DFT results

Crystal & Space group & Theory & Remark & Result \\
\hline
ScHf$_{2}$NbCu$_{2}$ & P4/mmm & DFT (r2SCAN) & - & total magnetic moment 0.00 μB per formula unit \\
RuCo4In2Ga & I4mm & BEEF-vdW & another spin order may be lower & net magnetic moment 4.15 μB/formula unit \\
CoCu$_{2}$ & Fm$\bar{3}$m & DFT-PBEsol & another spin order may be lower & total magnetic moment 1.73 μB per formula unit \\
Ti$_{5}$In$_{2}$C$_{3}$ & R$\bar{3}$m & DFT (r2SCAN) & - & net magnetisation per formula unit 0.00 μ_B \\
UTc$_{3}$C & Pm$\bar{3}$m & DFT-PBEsol & - & total magnetic moment 0.00 μB per formula unit \\
CdVAsO6 & Cm & r2SCAN+rVV10 & - & magnetic moment 0.00 μB/formula unit \\
ZnSc2Se4 & Pnma & r2SCAN+rVV10 & - & magnetic moment 0.00 μB per formula unit \\
LiNi$_{2}$F$_{5}$ & P$\bar{1}$ & DFT-PBE & - & total magnetic moment 2.0 μB/formula unit \\
α-RbAlF4 & P4/mbm & DFT-PBE & - & total magnetic moment per formula unit 0.00 μB \\
FrAgAt2 & P4/nmm & DFT (r2SCAN) & - & magnetic moment 0.00 μB/formula unit \\
SrPdAs & P63/mmc & r2SCAN+rVV10 & - & net moment 0.00 μB/formula unit \\
LaUSe$_{2}$ & R$\bar{3}$m & DFT (r2SCAN) & the magnetic order is undecided & magnetic moment 3.21 μB/formula unit \\
SrCoO2F & P21/m & r2SCAN+U & - & total magnetic moment per formula unit 0.00 μB \\
Sr$_{2}$FeSbO$_{6}$ & P2$_{1}$/c & r2SCAN+U & - & net magnetisation per formula unit 0.00 μ_B \\
SrBeH$_{4}$ & I4$_{1}$/amd & DFT (r2SCAN) & - & magnetic moment per formula unit 0.00 μB \\
Rb$_{2}$HgTe$_{2}$ & Ibam & DFT-PBE & - & total magnetic moment 0.00 μB per formula unit \\
CuCoPtNi & Pmmm & WC & another spin order may be lower & magnetic moment 2.72 μB per formula unit \\
Be$_{2}$GaGe$_{2}$N$_{5}$ & C222$_{1}$ & DFT (r2SCAN) & - & magnetic moment per formula unit 0.00 μB \\
TiCF7 & P1 & r2SCAN+U+rVV10 & - & magnetic moment per formula unit 0.00 μB \\
Cr$_{2}$As$_{3}$ & C2/m & DFT (r2SCAN) & - & magnetic moment per formula unit 0.00 μB \\
EuYRh$_{2}$B$_{2}$N$_{2}$ & P4mm & DFT (r2SCAN) & - & magnetic moment 6.71 μB/formula unit \\
Ba$_{3}$SrNb$_{2}$O$_{9}$ & P6$_{3}$/m & hybrid DFT (HSE06) & - & net magnetisation per formula unit 0.00 μ_B \\
Ba$_{2}$ZnN$_{2}$ & I4/mmm & r2SCAN+rVV10 & - & net magnetic moment 0.00 μB per formula unit \\
LaSmBiO$_{2}$ & P4/mmm & DFT-PBEsol & another spin order may be lower & total spin moment 5.32 μB/formula unit \\